Crystal & Space group & Method & Result \\
\hline
Pt₂AsN₃ & #4 & PET-OMAD-S (machine-learned potential) & unit cell volume (12 atoms) 140.5 Å³ \\
cuprite (Cu₂O) & - & GGA-PBEsol & cell volume V 75.71 Å³; number of atoms in the cell 6 \\
MoO2(HPO4)·H2O & P21/m & r2SCAN+D4 & unit cell volume (Z = 2) 277.4 Å³ \\
Cs2Au2P2S6 & C2/m & r2SCAN+rVV10 & unit cell volume (Z = 2) 649.4 Å³ \\
Fe3B2 & P4/mbm & r2SCAN meta-GGA & unit cell volume 88.40 Å³; number of atoms in the cell 10 \\
CaIn₂S₄ (calcium indium sulfide) & #156 & r2SCAN meta-GGA & unit cell volume 354.5 Å³; number of atoms in the cell 14; volume per atom 25.32 Å³ \\
SnCSi₂O₈ & #71 & GGA-PBEsol & cell volume (24 atoms) 212.9 Å³; volume per atom 8.870 Å³ \\
CrFe3 & R-3m & MEAM (force field) & unit-cell volume (hexagonal axes) 141.5 Å³; number of formula units Z 3 \\
SnSe₂ (tin selenide) & #166 & r2SCAN+D3(BJ) & unit cell volume (hexagonal axes) 240.5 Å³; number of atoms in the cell 9 \\
In₅BP₂As₄ & #1 & PET-OMAD-S+D3(BJ) (machine-learned potential) & volume of the unit cell (12 atoms) 293.2 Å³ \\
IrRhCo2Al4 & P4/mmm & MACE-MPA-0 (machine-learned potential) & cell volume 203.7 Å³; number of formula units Z 2 \\
YbNi₄Zn intermetallic & #216 & DFT-LDA & unit cell volume 292.4 Å³; number of atoms in the cell 24 \\
Li₂PtH₆ (lithium platinum hydride) & #225 & HSE06 hybrid DFT & volume of the conventional unit cell 295.7 Å³; number of formula units Z 4 \\
monoclinic Li₂ZrO₃ & #15 & GGA-PBEsol & unit cell volume (Z = 4) 239.9 Å³ \\
antiperovskite Sr₃SnO & #221 & r2SCAN+D3(BJ) & cell volume V (5 atoms) 134.0 Å³ \\
cubic BaCl₂ & - & DFT-LDA & unit-cell volume 363.6 Å³; number of formula units Z 4 \\
LiPtAl₂ intermetallic & #225 & r2SCAN meta-GGA & unit-cell volume 221.1 Å³; number of atoms in the cell 16 \\
Li₂CdSn intermetallic & #225 & PET-OMat-S (machine-learned potential) & unit-cell volume 304.3 Å³; number of formula units Z 4 \\
SrPbGe₂O₆ & #225 & GGA-PBEsol & unit cell volume 447.5 Å³; number of formula units Z 4 \\
Pb₂BiNbO₆ (lead bismuth niobium oxide) & #38 & MACE-MPA-0 (machine-learned potential) & unit-cell volume 352.1 Å³; number of formula units Z 2 \\
MgCd₂HgSe₄ (magnesium cadmium mercury selenide) & #121 & HSE06 hybrid DFT & volume of the conventional unit cell 454.8 Å³; number of formula units Z 2 \\
rhombohedral BaTiO₃ & - & GGA-PBE & volume of the conventional unit cell (hexagonal axes) 202.3 Å³; number of formula units Z 3 \\
Cd₅SSe₄ & #160 & HISS & unit cell volume (hexagonal axes) 833.0 Å³; number of formula units Z 3 \\
AsNbO4 & Pnna & GGA-PBE & volume of the conventional unit cell 334.4 Å³; number of atoms in the cell 24; volume per atom 13.93 Å³ \\
cubic perovskite CsCaCl3 & Pm-3m & r2SCAN+D3 & volume of the conventional unit cell 155.4 Å³; number of formula units Z 1 \\
LiScO₂ (lithium scandium oxide) & #92 & DFT-LDA & volume of the conventional unit cell 197.1 Å³; number of formula units Z 4 \\
Cs₂Rb₂AuI₃ (cesium rubidium gold iodide) & #65 & r2SCAN meta-GGA & conventional cell volume (Z = 2) 841.8 Å³ \\
YbMgPb intermetallic & #62 & r2SCAN meta-GGA & volume of the conventional unit cell (Z = 4) 323.9 Å³ \\
Rb₂KScAs₂O₆ & #164 & r2SCAN meta-GGA & cell volume V 203.4 Å³; number of atoms in the cell 12 \\
FeSb (iron antimonide) & #63 & SevenNet-l3i5 (machine-learned potential) & unit-cell volume 139.8 Å³; number of atoms in the cell 8; volume per atom 17.48 Å³ \\
InGa2Al3As4Bi2 & Cm & GGA-PBEsol & unit-cell volume 633.0 Å³; number of formula units Z 2 \\
ZnCdNi₄O₈ (zinc cadmium nickel oxide) & #119 & CHGNet 0.3.0 (machine-learned potential) & volume of the unit cell 307.9 Å³; number of formula units Z 2 \\